Computed values

[r2SCAN+rVV10 shifted to the HSE06 gap] TlTmSe2 [R-3m] (remark: 4f levels left out): calculated E_onset − E_g = 1.36 eV, photon energy hν at the 10 per micron onset of direct absorption = 3.37 eV, coefficient of direct absorption for 589 nm light = 0.00 per μm, theoretical maximum power conversion efficiency of a 0.5 μm thick solar cell from direct absorption = 3.2 %
[r2SCAN with HSE06 band edges] LaAs₂P₃ [P2₁/m]: p-type doping limit above the VBM = -1.32 eV, n-type doping limit below the CBM = -0.44 eV
[r2SCAN+rVV10] BaTa₂S₆ [C2/m]: energy above the convex hull = 123 meV/atom, cohesive energy (E_coh) = 5.47 eV/atom, mass per unit volume = 4.82 g/cc, spin-orbit-corrected formation energy per atom = -1.315 eV/atom
[r2SCAN meta-GGA] ZrCu₂ [I4/mmm]: ε_1 at 633 nm = -1.9, imaginary part of the dielectric function at 633 nm = 28
[r2SCAN+U+rVV10] K2VBr4F2 [I4/mmm]: effective mass of electrons = 18.00 mₑ
[r2SCAN+D4] Mg₂HgZn₂Se₅ [I4̄m2], As-for-Se substitution (next to 4 Mg), 1 in 25 (remark: doubtful: it includes the strain energy of another functional's geometry): substitution energy = 3.21 eV
[an optimally tuned hybrid (PBE-based)] KCdAs [P4/nmm]: tuned short-range exact-exchange mixing parameter = 23.4 %, WF spread Ω for the orbital used to tune the hybrid = 4.04 Å²
[r2SCAN meta-GGA] Y₄GaSb [C2/c]: Fermi-level DOS including spin-orbit effects = 0.65 per eV per atom
[r2SCAN+rVV10] K₂AmCl₆ [P2₁/c]: effective mass of electrons at an angle of 7° to the crystallographic a axis = 5.2 mₑ, electron effective mass at 7° from the normal to the ab plane = 10 mₑ, electron effective mass along the b axis = 12 mₑ
[r2SCAN meta-GGA] Ti2C [Fd-3m]: phonon free energy at 50 K = 71 meV/atom, phonon free energy at 100 K = 70 meV/atom, phonon free energy at 200 K = 63 meV/atom, phonon free energy at 298 K = 49 meV/atom, phonon free energy at 600 K = -28 meV/atom, phonon free energy at 1000 K = -186 meV/atom
[r2SCAN meta-GGA] Y4PtS2 [Cmcm]: shear modulus of elasticity = 44.5 GPa, elastic modulus (E) = 113 GPa, Poisson's ratio ν = 0.27, mass per unit volume = 6.12 g/cc, bulk modulus = 82.1 GPa, universal elastic anisotropy index = 0.27
[r2SCAN with HSE06 band edges] cubic spinel ZnIn₂O₄, Zn antisite on the In site: (0/−1) thermodynamic transition level above the valence band edge = 1.29 eV, (0/−1) thermodynamic transition level below the conduction band edge = 1.66 eV